{"compound": "In3AlGa3P2As5", "space_group": "Cm", "method": "MACE-MPA-0 (machine-learned potential)", "unit-cell volume [Å³]": 707.3, "number of formula units Z": 2}
{"compound": "Cs2KVF6", "space_group": "Fm-3m", "method": "MACE-MPA-0 (machine-learned potential)", "unit-cell volume (Z = 4) [Å³]": 812.3}